First-principles data

orthorhombic TaBa₂O₃N(100) (Cmcm, orthorhombic), top layer BaO, then TaON by DFT-r2SCAN → mean in-plane tensile surface stress 1.0 N/m
orthorhombic Zn₂PtSc(021) (Pmmn, orthorhombic), top layer PtZn, then ScZn by DFT-r2SCAN → mean in-plane tensile surface stress 1.0 N/m
orthorhombic dirubidium pentasulfide(010) (P2₁2₁2₁, orthorhombic), top layer half a plane of Rb₂S₂, then S, S, S, RbS, RbS, S, S, S and Rb₂S₂ by r²SCAN+rVV10 → mean in-plane tensile surface stress 0.1 N/m
Sc4As3Te (P63/mmc), (0001) surface, ending in half a plane of Te over Sc by DFT-r2SCAN → mean in-plane tensile surface stress 0.3 N/m
monoclinic Zr₈CN₂(110) (C2/m, monoclinic), top layer half a plane of C, then Zr by DFT-r2SCAN → mean in-plane tensile surface stress 2.3 N/m
Ba2Cu2FeF12 (P-1), (1-10) surface, ending in F over F by DFT-r2SCAN → mean in-plane tensile surface stress 1.0 N/m
ScVO2(SeO3)2 (P21/c), (011) surface, ending in half a plane of O over Se, O, O, half a plane of O and ScO by DFT-r2SCAN → mean in-plane tensile surface stress 0.7 N/m
hexagonal MoZrP(101̄0) (P6̄2m, hexagonal), top layer Zr, then P by DFT-r2SCAN → mean in-plane tensile surface stress 1.7 N/m